r²SCAN predicts that Mg2TiO4 in P4122 (at 300 K) has a force from third-order IFCs as % of that from second-order IFCs at classical thermal displacements of 15, a 100 × τ_4ph⁻¹/τ_total⁻¹ for heat-carrying modes of 3 and a wave-like tunneling share of κL in percent of 6.